Simulation summary

a learned potential, harmonic, on a structure that the potential relaxed and DFT didn't run on olivine-type NaGdGeO4 finished: ratio of the lowest phonon gap's upper edge to its lower (1 if there is no gap) by a learned potential = 1.06, zero-point energy by a learned potential = 64.2 meV per atom, vibrational entropy at 298 K by a learned potential = 149.8 J/(mol K)
a learned potential, harmonic, on a structure that the potential relaxed and DFT didn't run on silicon pyrophosphate (SiP2O7) (space group C2/c, monoclinic) finished: ratio of the lowest phonon gap's upper edge to its lower (1 if there is no gap) by a learned potential = 1.05, zero-point energy by a learned potential = 112.3 meV per atom, vibrational entropy at 298 K by a learned potential = 105 J/(mol K)
a learned potential, harmonic, on a structure that the potential relaxed and DFT didn't run on KSrHfWO6 (space group F-43m, cubic) finished: ratio of the lowest phonon gap's upper edge to its lower (1 if there is no gap) by a learned potential = 1.3, zero-point energy by a learned potential = 58.1 meV per atom, vibrational entropy at 298 K by a learned potential = 229 J/(mol K)
a learned potential, harmonic, on a structure that the potential relaxed and DFT didn't run on Y2ScN3 (space group P-3m1, trigonal) finished: ratio of the lowest phonon gap's upper edge to its lower (1 if there is no gap) by a learned potential = 1, zero-point energy by a learned potential = 61.0 meV per atom, vibrational entropy at 298 K by a learned potential = 112.8 J/(mol K)